Computed values

1. hexagonal NbN(10-10)/rhombohedral GeTe(11-20) junction: r²SCAN+rVV10 shortest distance across 1.98 Å, interface dipole 0.55 eV
2. CdBeSe2 [Pmc21]: r2SCAN static dielectric constant 9